{"formula": "Co3Ni", "sg": "P63/mmc", "xc": "PBEsol", "unit cell volume [Å³]": 82.96, "number of atoms in the cell": 8, "volume per atom [Å³]": 10.37}
{"formula": "Sn3N4", "sg": "P31c", "xc": "r2SCAN", "unit cell volume [Å³]": 474.3, "number of formula units Z": 4}
{"formula": "LaBiO3", "sg": "Pnma", "xc": "r2SCAN", "unit cell volume [Å³]": 344.0, "number of formula units Z": 4, "volume per atom [Å³]": 17.20}
{"formula": "B20 FeGe", "sg": "P213", "xc": "r2SCAN", "unit cell volume [Å³]": 105.2, "number of formula units Z": 4, "volume per atom [Å³]": 13.15}